DFT results

We ran DFT-r2SCAN on a stillwellite-type barium borophosphate(10$\bar{1}$0) slab (outermost layer a half layer of O, subsurface a half layer of O and BaP) and found that its E − E$_{VBM}$ of occupied surface states is 0.45 eV, its E$_{CBM}$ − E$_{SS}$ (lowest unoccupied surface state) is 0.38 eV and its direction-averaged surface stress (tensile positive) is 1.0 N/m.
We ran HSE06+D3 on trigonal HfSn$_{4}$Se$_{10}$ (hafnium tin selenide) [No. 164] ([1$\bar{1}$00] axis strained uniaxially by -4.5%) and found that its calculated bandgap energy is 0.7 eV.
When orthorhombic TaV$_{3}$WRu intermetallic [No. 44] is calculated with r²SCAN+SOC, the DOS within ~0.4 eV of E$_{F}$ is 0.664 states/eV per atom and the energy of mixing ΔE$_{mix}$ (reference states: Ta$_{4}$WRu and V$_{4}$WRu, both in space group P4/mmm) is 37.82 meV atom⁻¹.
We ran DFT-r2SCAN on Y2ScCu4Si4 [Immm] and found that its small-sphere absorption in water over the 400–700 nm range is 13 μm²/μm³ and its small-sphere absorption in water over the 700–1350 nm range is 4.8 μm²/μm³.
When Ti2TcRu [Fm-3m] (spin-orbit: if heavy) is calculated with r²SCAN with the coupling to phonons, the linear specific heat coefficient γ$_{el}$ (r2SCAN, incl. any SOC correction) is 7.41 mJ/(mol K²).
We ran r²SCAN+rVV10 on 51La$_{2}$O$_{3}$·49Ta$_{2}$O$_{5}$ glass (remark: a learned potential made the glass) and found that its harmonic specific heat at 100 K is 0.146 J g⁻¹ K⁻¹, its harmonic specific heat at 150 K is 0.205 J g⁻¹ K⁻¹, its harmonic specific heat at 200 K is 0.249 J g⁻¹ K⁻¹, its harmonic specific heat at 250 K is 0.281 J g⁻¹ K⁻¹, its harmonic specific heat at 300 K is 0.305 J g⁻¹ K⁻¹ and its harmonic specific heat at 400 K is 0.335 J g⁻¹ K⁻¹.
When monoclinic C$_{24}$H$_{12}$Cl$_{4}$O$_{8}$S$_{8}$ [No. 12] is calculated with r²SCAN+rVV10, the hull distance is 311 meV atom⁻¹, the cohesive energy is 4.93 eV atom⁻¹ and the volumetric mass density is 1.95 g/cm3.
When trigonal PtKTeO$_{6}$ [No. 149] is calculated with DFT-r2SCAN, the mean Bader effective charge Q$_{B}$ of K is 0.90 e, the mean Bader effective charge Q$_{B}$ of Pt is 1.82 e, the mean Bader effective charge Q$_{B}$ of Te is 3.32 e and the mean Bader effective charge Q$_{B}$ of O is -1.01 e.
When orthorhombic Na$_{2}$ZnCoF$_{7}$ (sodium zinc cobalt fluoride) [No. 74] is calculated with r²SCAN+U, the calculated bandgap energy is 1.6 eV.
We ran r²SCAN+rVV10 with HSE06 band edges on a boron vacancy defect in monoclinic boron disulfide [No. 14] (4e (0.02, 0.13, 0.25), under optimal growth conditions for forming this defect) and found that its defect formation energy with E$_{F}$ halfway between the VBM and CBM is 1.40 eV.
We ran r²SCAN+U on monoclinic Li$_{4}$MnPdO$_{6}$ (lithium manganese palladium oxide) [No. 5] and found that its J$_{s}$ is 0.34 T.
When Bi6VO8(PO4)2 [C2] is calculated with r²SCAN+U, the conduction-band effective mass at 2° from [10$\bar{1}$] is 34 m0.